{"compound": "NiNaRbAs2", "space_group": "Cmcm", "method": "r²SCAN", "electron effective mass along [100] [m₀]": 0.14, "effective electron mass in the c direction [m₀]": 0.80, "conduction-band effective mass along b [m₀]": 15}
{"compound": "bct In(101) on cubic RbMnF3(111)", "method": "r2SCAN+rVV10", "remark": "this method failed a lab check: work of separation", "work of separation W_sep [J/m2]": 0.498}
{"compound": "RuOF2", "space_group": "Immm", "method": "r2SCAN+rVV10", "magnetic moment [Bohr magnetons per atom]": 0.00}
{"compound": "melt-quenched amorphous Zn0.74Mg0.15Ge0.11O1.11", "method": "r2SCAN+rVV10", "remark": "a learned potential made the glass", "high-frequency relative permittivity (ε∞)": 3.80, "zero-frequency dielectric constant": 11.2}
{"compound": "Y8Si3PS4", "space_group": "R-3m", "method": "r²SCAN", "free-carrier plasma frequency [eV]": 2.90, "√⟨v_F²⟩ [×10⁵ m/s]": 6.39, "interconnect figure of merit ρλ [×10⁻¹⁶ Ω m²]": 38.4, "minimum unscreened plasma frequency [eV]": 2.82, "highest plasma frequency ωp in any direction [eV]": 2.94, "best-axis ρλ [×10⁻¹⁶ Ω m²]": 36.7}
{"compound": "SnFeF4", "space_group": "P-1", "system": "(001) face, terminated by Sn over 2 F, from the bulk band edges", "method": "HSE", "surface ionisation energy [eV]": 5.12}
{"compound": "amorphous Ge13Sb6Te81", "method": "r2SCAN+rVV10", "remark": "a learned potential made the glass", "mass density (ρ) [g cm⁻³]": 5.629, "Young's modulus (Y) [GPa]": 19.872, "mean coordination number": 2.513, "average nearest-neighbor bond length [Å]": 2.782, "ΔEf [eV atom⁻¹]": 0.082}
{"compound": "ordered GeSe0.2S0.8", "space_group": "Cm", "method": "r²SCAN", "volume per atom [Å^3/atom]": 26.7}
{"compound": "SnIrV6", "space_group": "Pm-3", "method": "r²SCAN", "bare intraband plasma frequency ħω_p [eV]": 2.80, "lowest plasmon energy [eV]": 19.29, "−ε1/ε2 at 633 nm": 0.06, "αs (opaque sample) [%]": 35, "visible light transmittance of a 10 nm film [%]": 13, "mean imaginary dielectric constant ε₂ due to interband transitions at wavelengths of 800 to 2500 nm": 58}
{"compound": "27R-silicon carbide", "system": "-1.6% biaxial strain in the (0001) plane", "method": "MACE-MPA-0+D3(BJ) (machine-learned potential)", "strain energy [meV/atom]": 9.833, "average of the two in-plane principal stresses (tension taken as positive) [GPa]": -9.789}
{"compound": "NpRbH2Br8", "space_group": "P-1", "method": "r2SCAN+rVV10", "m*h,b [m₀]": 2.9}
{"compound": "BaGeTeO6", "space_group": "P-31c", "method": "r²SCAN", "hole eff. mass (ab plane) [m₀]": 4.4, "c-axis hole mass mh,c [m₀]": 5.5}
{"compound": "InAg2Sc2", "space_group": "P4/mbm", "method": "r²SCAN", "average net Bader charge per Sc atom [e]": 1.56, "average net Bader charge per Ag atom [e]": -1.32, "average net Bader charge per In atom [e]": -0.48}
{"compound": "NiNa2SeS", "space_group": "Cmc21", "method": "r²SCAN", "volume per atom [Å^3/atom]": 19.8}
{"compound": "AlB4N5", "space_group": "R3m", "method": "GGA-PBEsol", "hole conductivity effective mass (directional harmonic mean) [m₀]": 0.977, "modulus of rigidity (Hill average) [GPa]": 242.1, "Hill-averaged Young's modulus [GPa]": 581.1, "elastic stiffness coefficient c11 [GPa]": 694.5, "elastic stiffness coefficient c12 [GPa]": 140.8}
{"compound": "cubic ScSb(100) deposited on tetragonal InGaP2(100) [zincblende (110)]", "method": "r2SCAN+rVV10 with HSE06 band edges", "remark": "this method failed a lab check: a barrier's change between two metals on one substrate", "Ec − EF at the interface [eV]": 1.03, "EF − Ev at the interface [eV]": 0.748}
{"compound": "ZnPd8Sr3", "space_group": "R3m", "method": "r²SCAN", "average volume of strontium atoms by Bader partitioning [Å^3]": 17.4, "average volume of palladium atoms by Bader partitioning [Å^3]": 20.3, "average volume of zinc atoms by Bader partitioning [Å^3]": 17.9}
{"compound": "Ti3VIr2", "space_group": "P-3m1", "method": "r²SCAN", "C11 [GPa]": 317, "C12 [GPa]": 144, "C13 [GPa]": 149, "C33 [GPa]": 344, "C44 [GPa]": 96.6, "C14 [GPa]": -2.4}
{"compound": "SiH4Te", "space_group": "Amm2", "method": "r2SCAN+rVV10", "electric field gradient (EFG) Vzz at silicon nuclei [×10²¹ V/m²]": 5.11, "(Vxx − Vyy)/Vzz at the Si site": 0.99, "electric field gradient (EFG) Vzz at tellurium nuclei [×10²¹ V/m²]": -61.1, "(Vxx − Vyy)/Vzz at the Te site": 0.49}
{"compound": "Hf13Ba2O22", "space_group": "Cmce", "method": "DFT-LDA", "remark": "doubtful: it includes the strain energy of another functional's geometry", "E_form [eV atom⁻¹]": -3.38}
{"compound": "RuSi2", "space_group": "Cmce", "method": "r²SCAN", "C11 [GPa]": 313, "C12 [GPa]": 136, "C13 [GPa]": 109, "C22 [GPa]": 386, "C23 [GPa]": 129, "C33 [GPa]": 376}
{"compound": "GaBa2KO4", "space_group": "Pnma", "method": "HSE", "calculated band gap Eg [eV]": 4.99}
{"compound": "fresnoite-type V3K2O8", "method": "r2SCAN+U", "electric field gradient (EFG) Vzz at potassium nuclei [×10²¹ V/m²]": -1.83, "(Vxx − Vyy)/Vzz at the K site": 0.38, "magnitude of the K quadrupole coupling constant [MHz]": 2.67, "highest zero-field quadrupole resonance frequency of the K nuclei [MHz]": 1.37}
{"compound": "V2Ru3Pd3", "space_group": "Pmmm", "method": "r²SCAN", "free-carrier plasma frequency [eV]": 4.62, "√⟨v_F²⟩ [×10⁵ m/s]": 4.15, "interconnect figure of merit ρλ [×10⁻¹⁶ Ω m²]": 10.6, "minimum unscreened plasma frequency [eV]": 3.63, "highest plasma frequency ωp in any direction [eV]": 5.41, "best-axis ρλ [×10⁻¹⁶ Ω m²]": 8.05}
{"compound": "AcMn2PaO8", "space_group": "I-4", "method": "r2SCAN+U", "convex hull distance ΔE_hull [meV/atom]": 203, "calculated density [g cm⁻³]": 7.17, "spin-orbit-corrected formation energy per atom [eV atom⁻¹]": -2.743}
{"compound": "BaCu6P4", "space_group": "I4/mmm", "method": "r²SCAN", "Cu–P nearest-neighbor distance [Å]": 2.30, "Ba–P nearest-neighbor distance [Å]": 3.34}
{"compound": "BaMgAg2Te2F2", "space_group": "P4mm", "method": "GGA-PBEsol", "remark": "without LO-TO splitting", "top zone-centre optical mode [cm-1]": 266}
{"compound": "Rb5CsH6", "space_group": "C2/m", "method": "r2SCAN+rVV10", "electron effective mass in a direction tilted 10 degrees from the perpendicular to the ab plane [m₀]": 0.45, "electron m* at 10° relative to the a axis [m₀]": 0.52, "conduction-band effective mass along b [m₀]": 0.56}
{"compound": "Ag2Mg4Sr", "space_group": "P42/mnm", "system": "(001) face, 9.1 Å film", "method": "GGA-PBEsol", "DOS within ~0.2 eV of EF [states/eV per atom]": 0.372}
{"compound": "LuAuSi", "space_group": "P-6m2", "method": "HSE", "calculated band gap Eg [eV]": 0.00}
{"compound": "CuSi2P3", "space_group": "Cc", "system": "electrons in the conduction band", "method": "r2SCAN+SOC", "remark": "The undoped crystal's own electrons and holes change the coefficient by 10 μV/K or more up to 10¹⁸ per cm³ at 600 K and up to 10¹⁹ at 900 K, and the second set's often at heavier doping and lower temperature too. Those values hang on the gap, and on giving electrons and holes the same relaxation time. r2SCAN usually makes a gap too narrow. HSE06 gives these bands a gap of 0.98 eV", "Seebeck coefficient (1e+18 cm⁻³ doping, 900 K) [uV/K]": -124, "Seebeck coefficient (1e+19 cm⁻³ doping, 900 K) [uV/K]": -298, "Seebeck coefficient (1e+20 cm⁻³ doping, 900 K) [uV/K]": -259, "Seebeck coefficient (1e+21 cm⁻³ doping, 900 K) [uV/K]": -108}
{"compound": "W2Ta4Ti5", "space_group": "P-1", "method": "r²SCAN", "volume per atom [Å^3/atom]": 17.2}